Simulation summary

NbSb3O8 in No. 7, 600 K / r²SCAN / ω at 50% κph accumulation: 57 cm⁻¹ / ω at 90% κph accumulation: 298 cm⁻¹
Ge2C in C222 / r²SCAN / magnetic moment: 0.0 μ_B/atom
V4Rh3Ir in No. 26 / r²SCAN / computed band gap: 0.0 eV
MnTi2Te6 in C2/m / r²SCAN+rVV10 / density of states at the Fermi level: 0.34 per eV per atom
YSi2 (11-20) [P6/mmm] grown on CaCl2 (100) [Pnnm], coincidence cell 4 / r²SCAN+rVV10 / minimum interfacial distance: 2.76 angstrom / interface dipole (ID): -0.917 eV
Pr3AsS5Cl2 in Cc / r²SCAN / Cl 3p electron count per atom (filled states): 5.5 / barycentre of the filled part of the Cl 3p band referenced to the valence band edge Ev: -2.72 eV
Sr2Fe2OSe2F2 in No. 139, under 8 GPa pressure / GGA-PBEsol / lowest Γ-point phonon frequency excluding acoustic modes (imaginary reported as negative): 101.7 cm⁻¹
stannous oxide in No. 31, 600 K / r²SCAN+rVV10 / κL ∥ a (within one 100 nm grain): 8.0 W m⁻¹ K⁻¹ / b-axis lattice thermal conductivity of a single 100 nm grain: 1.1 W m⁻¹ K⁻¹ / c-axis lattice thermal conductivity of a single 100 nm grain: 2.0 W m⁻¹ K⁻¹
AgZn2GaO4 in No. 121 / HSE06+SOC / relaxation-time-normalized electrical conductivity of the undoped crystal at 900 K: 0.00074 ×10¹⁸ per Ω m s
LiBaAs in No. 187 / r²SCAN+rVV10 / mean atomic volume: 27 Å3/atom
Ca7V3N9 in No. 11 / r²SCAN / E_hull: 28 meV atom⁻¹ / E_coh: 5.10 eV per atom / crystallographic density Dx: 3.46 g cm⁻³
Immm LiC(011) on C2/c BiVO4(010) / r²SCAN+rVV10 / ideal work of separation: 0.777 J/m^2 / minimum interfacial distance: 1.89 angstrom / interface dipole (ID): -1.25 eV